Computed values

Within r2SCAN with HSE06 band edges, Pt replacing La in hexagonal lanthanum sesquioxide (P3̄m1) (at the allowed chemical potentials that minimize its formation energy) (remark: further charges may be stable) is found to have a ΔEf(q = 0) with the Fermi energy at the VBM of 2.00 eV, a ΔEf(q = -1) with the Fermi energy at the VBM of 3.73 eV and a ΔEf(q = -2) with the Fermi energy at the VBM of 7.58 eV.
Within r2SCAN with HSE06 band edges, Cl replacing O in dizinc stannate (Cmmm) (4g site at (0.25, 0, 0), under growth conditions most favorable to the defect) (remark: further charges may be stable) is found to have a ΔEf(q = 0) with the Fermi energy at the VBM of 1.60 eV.
Within r2SCAN with HSE06 band edges, Co replacing Zr in baghdadite (Ca₃ZrSi₂O₉) (at the allowed chemical potentials that minimize its formation energy) is found to have a ΔEf(q = -3) with the Fermi energy at the VBM of 13.99 eV.
Within r2SCAN with HSE06 band edges, Ho replacing Ca in CaPdP₂O₇ (Imma) (at the allowed chemical potentials that minimize its formation energy) is found to have a ΔEf(q = +1) with the Fermi energy at the VBM of 0.17 eV and a ΔEf(q = 0) with the Fermi energy at the VBM of 2.25 eV.
A Cu vacancy in Bi₄Cu₄S₉ (Pnma) (Wyckoff position 4c at (0.31, 0.25, 0.66), growth conditions giving the defect its lowest formation energy) was studied in r2SCAN with HSE06 band edges (remark: further charges may be stable), where its ΔEf(q = -1) with the Fermi energy at the VBM equals 0.88 eV.
Sn on Cu's site in Cu2HgSnS4 (I-42m) (in the growth that favours it most) was studied in r2SCAN with HSE06 band edges (remark: further charges may be stable), where its ΔEf(q = +3) with the Fermi energy at the VBM equals 0.28 eV, its ΔEf(q = +2) with the Fermi energy at the VBM equals 0.61 eV, its ΔEf(q = +1) with the Fermi energy at the VBM equals 0.97 eV and its ΔEf(q = 0) with the Fermi energy at the VBM equals 1.65 eV.
Within r2SCAN+rVV10 with HSE06 band edges, Se on the Te site in ZnIn₂TeSe₃ (P1) (at the allowed chemical potentials that minimize its formation energy) is found to have a ΔEf(q = 0) with the Fermi energy at the VBM of -0.02 eV.
B vacancy in alpha-B (R-3m) (site 18h at 0.14 0.86 0.14, in the growth that favours it most) was studied in r2SCAN with HSE06 band edges, where its ΔEf(q = +1) with the Fermi energy at the VBM equals 3.25 eV, its ΔEf(q = 0) with the Fermi energy at the VBM equals 3.25 eV, its ΔEf(q = -1) with the Fermi energy at the VBM equals 3.87 eV, its ΔEf(q = -2) with the Fermi energy at the VBM equals 5.47 eV and its ΔEf(q = -3) with the Fermi energy at the VBM equals 7.67 eV.